Simulation summary

Ca4 P2 Te1 (#227) by r2SCAN+rVV10 => ΔE_hull 77 meV atom⁻¹, cohesive energy 4.07 eV per atom, density 2.51 g/cm3, ΔHf (incl. SOC) -1.428 eV per atom